First-principles data

## Ba2ZnAsP (Pmmn)
r2SCAN+rVV10 shifted to the HSE06 gap results
computed E_onset − E_g: 0.48 eV
threshold energy for direct absorption of 10 per micrometer: 1.90 eV
direct optical absorption coefficient α at λ = 589 nm: 13 per μm
ideal PCE at 0.5 μm absorber thickness (direct transitions only): 14.2 %

## Ba₅In₄Te₄S₇ (Imm2, #44)
DFT-PBEsol results
heat of formation: -1.3 eV atom⁻¹

## CeErSe₃ (Cmcm, #63)
r2SCAN+rVV10 results
remark: 4f levels left out
mass density: 6.85 g/cc
net magnetic moment excluding Er 4f moments: 1 μB per formula unit

## vertical LaOI/ZrSeS heterostructure of monolayers
r2SCAN+rVV10 results
areal binding energy: 11.3 meV/Å^2
interface spacing: 3.56 angstrom
dipole-induced potential step at the interface: -0.0914 eV

## Mg₂RhHg₂ (I4/mmm, #139)
DFT-r2SCAN results
heat of formation: -0.3 eV atom⁻¹

## Mg₅Ag₅Ga₂ (C2/m, #12)
DFT-r2SCAN results
bulk resistivity times mean free path along the axis where the product is largest: 17.1 ×10⁻¹⁶ Ω m²

## tetragonal scheelite BiVO₄ (I4₁/a, #88), +1.5% equibiaxial strain in (110)
DFT-HSE06 results
computed E_g (direct): 3.439 eV

## AgZnSb (C2/m)
DFT-r2SCAN results
volume per atom: 23 Å^3/atom